| formula | space group | case | method | formation energy from the elements [eV atom⁻¹] |
|---|---|---|---|---|
| NbMoB$_4$ | No. 191 | superlattice period 1 + 1 | DFT-r2SCAN | -0.51 |